Calculated properties

Calculations on ZnGa2SiN4 (I-42m) with PBEsol+D3(BJ) yield a conventional cell volume of 173.5 Å³ and a number of formula units Z of 2.